DFT results

intermetallic LiScNiSn (F-43m) by DFT (r2SCAN) => mean atomic volume 16 Å³ per atom
intermetallic Ba4Sr15La (P4/mmm) by DFT (r2SCAN) => ⟨V_Bader⟩(Ba) 53.2 Å³, ⟨V_Bader⟩(Sr) 54.9 Å³, ⟨V_Bader⟩(La) 110.1 Å³